* Ga3AlP4 (space group I-42m), aluminum vacancy: r²SCAN with HSE06 band edges (remark: further charges may be stable) no-phonon line energy for electron trapping by the defect in charge state -1 1.47 eV, relaxation energy for electron capture in charge state -1 0.16 eV, mean energy of the phonons coupled to electron capture by a center of charge -1 26 meV, lower-bound Huang-Rhys factor for capture of an electron by the defect with charge -1 6.2, classical electron capture barrier for charge state -1 2.71 eV, emission peak energy for radiative electron capture in charge state -1 1.31 eV
* MgCd4S3Se2(11-20) (space group R3m), 8.3-Å-thick slab: HISS computed Eg (direct) 3.012 eV
* PtCuSbS2 (space group Cmc21): DFT-PBEsol compression modulus 111 GPa
* Hf3Fe2 (space group P4/mmm): DFT-r2SCAN Hf 5d partial density of states at the Fermi level per eV per Hf atom 0.56, Fe 3d partial density of states at the Fermi level per eV per Fe atom 0.37
* Sr5Pt19 (space group R-3m): DFT-r2SCAN Sr 4d partial density of states at the Fermi level per eV per Sr atom 0.12, Pt 5d partial density of states at the Fermi level per eV per Pt atom 0.58
* La2MgAu4Si3 (space group P-4m2): DFT-r2SCAN principal EFG component Vzz at the La site 6.88 ×10²¹ V/m², electric field gradient asymmetry η at the lanthanum nucleus 0.88, La NQCC (absolute value) 34.3 MHz, La NQR frequency ν_NQR (highest line) 6.74 MHz, principal EFG component Vzz at the Mg site -0.73 ×10²¹ V/m², electric field gradient asymmetry η at the magnesium nucleus 0.00
* Na2SnTeO6 (space group P21/c): DFT-r2SCAN electron polaron coupling constant α 1.82, electron polaron binding energy 122 meV, polaron effective mass m*p (electron) 0.69 mₑ, hole Fröhlich parameter αh 5.82, effective LO phonon energy ħω_LO 65 meV
* Cs4ScNp3S8 (space group R-3m): r²SCAN+rVV10 shifted to the HSE06 gap computed optical absorption onset relative to Eg 0.04 eV, photon energy at which the direct absorption coefficient reaches 10 μm⁻¹ 1.99 eV, 589 nm absorption coefficient due to k-conserving transitions 15 per μm, theoretical maximum power conversion efficiency of a 0.5 μm thick solar cell from direct absorption 31.0 %